DFT results

Formula	observed	Method	v_L (polycrystal) [km/s]	Polycrystalline transverse sound velocity [km/s]	Debye temperature from elastic constants [K]
B1 rubidium chloride	longitudinal speed of sound 3.094 km/s (rock salt, 300 K, Hill average from single-crystal stiffnesses, ultrasonic pulse), transverse speed of sound 1.65 km/s (rock salt, 300 K, Hill average of single-crystal elastic constants, resonance), Debye temperature 165 K (calorimetric, limit T to 0 K)	PBE	3.025	1.694	167.5